Crystal	Space group	Case	Method	Remark	Result
chekhovichite (Bi₂Te₂O₅(TeO₃)₂)	-	tellurium self-interstitial (Teᵢ)	r²SCAN with HSE06 band edges	-	unpaired electron count at charge +4 0.00; unpaired electron count at charge +2 0.00; unpaired electron count at charge 0 0.00; unpaired electron count at charge -1 1; unpaired electron count at charge -2 0.00
V₄AuGeN₂	P-6m2	-	r2SCAN	-	total magnetic moment per atom 0.01 Bohr magnetons per atom
Li₂BeSiTe₄	I-4	-	r²SCAN+D3(BJ)-ATM	-	ΔHf -0.60 eV per atom
La₆MnGe₂S₁₄	P3	for T = 300 K	r2SCAN	-	ω at 50% κph accumulation (100 nm grains) 43 cm-1; ω at 90% κph accumulation (100 nm grains) 81 cm-1
YScRu	P-62m	-	r2SCAN	-	average QTAIM atomic volume of Y 16.8 Å3; average QTAIM atomic volume of Sc 12.8 Å3; average QTAIM atomic volume of Ru 34.9 Å3
ScPdPtGa	F-43m	-	r2SCAN	metallic, and in good metals electrons carry most of the heat	K/G 5.74; longitudinal acoustic velocity 4.20 km/s; speed of sound (transverse waves) 1.58 km/s; Debye-averaged speed of sound 1.79 km/s; ΘD 212 K; minimum lattice thermal conductivity 0.65 W m-1 K-1
Li₂RaSiS₄	I-42m	-	r2SCAN	-	calculated Eg^dir 3.248 eV
GaBiO₄	Cmmm	-	r2SCAN	doubtful	softest optical mode frequency at q = 0 (negative if unstable) 96.79 cm-1
Co₂ZrGe₂	I4/mmm	-	PBEsol	-	D(E) averaged from about 0.2 eV below to about 0.2 eV above EF 0.621 states/eV per atom; Hill shear modulus 87.76 GPa; aggregate Young's modulus Y (VRH) 226.3 GPa; elastic constant C11 270.2 GPa; elastic constant C12 127.5 GPa; elastic constant C13 130.1 GPa
FeNi₄	I4/m	-	r2SCAN	-	interband ε2 averaged over 800–2500 nm 38
Fe4Sb12Te	Im-3	-	r2SCAN	-	maximum sphere-projected spin moment 2.05 μB; energy of the lowest competing magnetic order relative to the lowest altermagnetic order -14 meV per magnetic atom
Pd₉Cu₃B₅	P-62m	-	r2SCAN	-	ħω_p 3.26 eV; Fermi velocity vF (rms) 4.50 ×10⁵ m/s; ρ0 × λ 22.4 ×10⁻¹⁶ Ω m²; lowest plasma frequency ωp 2.48 eV; highest plasma frequency ωp in any direction 4.42 eV; resistivity × MFP along the best axis 12.0 ×10⁻¹⁶ Ω m²